Computed values

Compound; Space group; Theory; Result
LaMgBi2; P4/nmm, #129; r2SCAN+rVV10; net magnetic moment 0.11 μB/atom
P2_13 RhSi(110) covered by C2/m CuAl(001); -; r2SCAN+rVV10; "work of separation 2.65 J/m²; shortest distance across 2.26 Å; contact potential -0.68 eV"
MgGaAlS4; I-4, #82; r2SCAN meta-GGA; "electrons per atom (filled shells, Ga 4s) 0.9; band centre from the valence band top (filled shells, Ga 4s) -7.10 eV; electrons per atom (filled shells, Ga 4p) 1.7; electrons per atom (filled shells, Al 3p) 1.6; electrons per atom (filled shells, S 3p) 4.9; band centre from the valence band top (filled shells, S 3p) -1.78 eV"
Pt5SiAs; P4/mmm, #123; r2SCAN meta-GGA; "interband ε2 (0.5 eV) 57; interband ε2 (0.75 eV) 31; interband ε2 (1 eV) 46; interband ε2 (1.25 eV) 42; interband ε2 (1.5 eV) 43; interband ε2 (2 eV) 36"